Simulation summary

crystal; symmetry; case; method; electronic specific heat coefficient [mJ/(mol K²)]
silver vanadium titanium sulfide (Ag2V2TiS6); C2/m, No. 12; (110) surface plane, 9.5 Å slab; PBEsol+DMFT; 20.31
hafnium titanium nitride (Hf3Ti2N5); I4/mmm, No. 139; (001) surface plane, 11.0 Å slab; PBEsol+DMFT; 12.13
titanium vanadium silicide (Ti2VSi2); P4/mbm, No. 127; -; PBEsol+DMFT; 7.550
cobalt nickel silicide (CoNiSi); Pnma, No. 62; (110) surface plane, 4.4 Å slab; PBEsol+DMFT; 16.653
intermetallic WNiCoCu; F-43m, No. 216; cell parameters taken from WRhCoCu; PBEsol+DMFT; 21.820
copper titanium arsenide (CuTi2As3); P-4m2, No. 115; -; PBEsol+DMFT; 9.504
MgLaNi2P2; P-3m1; -; PBEsol+DMFT; 8.358
manganese vanadium sulfide (MnV2S6); C2/m, No. 12; 2D sheet, 1 ML; PBEsol+DMFT; 31.104
magnesium vanadium nitride (MgVN2); R-3m, No. 166; -; PBEsol+DMFT; 10.180
Ti3Ru4Al; Fmmm; -; PBEsol+DMFT; 6.872
vanadium ruthenium silicide (VRu4Si3); P4/mmm, No. 123; -; PBEsol+DMFT; 21.976
Mn14CrCo; P4/mmm; -; PBEsol+DMFT; 88.78
Y3TiO; Pm-3m; on the lattice of Y3ZrO; PBEsol+DMFT; 22.280
Nb3Co; P4/mmm; on the lattice of Nb3Ru; PBEsol+DMFT; 22.644
HfVS4; P2/m; -; PBEsol+DMFT; 25.332
cubic perovskite NbBaO3; Pm-3m, No. 221; (110) biaxial strain, ε∥ = +2%, ε⊥ = 0; PBEsol+DMFT; 4.960
silver iron tin selenide (AgFeSnSe4); Imma, No. 74; (001) biaxial strain, ε∥ = +2%, ε⊥ = 0; PBEsol+DMFT; 38.276
intermetallic LaRhNiGa2; P4/nmm, No. 129; (100) surface plane, 6.4 Å slab; PBEsol+DMFT; 10.030
intermetallic RuAl2; I4/mmm, No. 139; -; PBEsol+DMFT; 0.660
strontium rhodium platinum silicide (Sr2RhPtSi2); P-4m2, No. 115; cell parameters taken from Sr2RhCoSi2; PBEsol+DMFT; 4.770
2H-niobium ditelluride (NbTe2); -; 2D sheet, 1 ML; PBEsol+DMFT; 10.149
intermetallic TaCoAl5; P4/mmm, No. 123; -; PBEsol+DMFT; 9.373
VPt3; -; (001) film, about 9 Å thick ({0001} on the underlying hexagonal axes); PBEsol+DMFT; 13.884
intermetallic Rh5Pt; Cmmm, No. 65; -; PBEsol+DMFT; 24.270